First-principles data

Task: estimate the r2SCAN+rVV10 result for Cs2AgP3O9 (R3).
Answer: conventional cell volume (hexagonal axes) 948.6 Å³ and number of formula units Z 3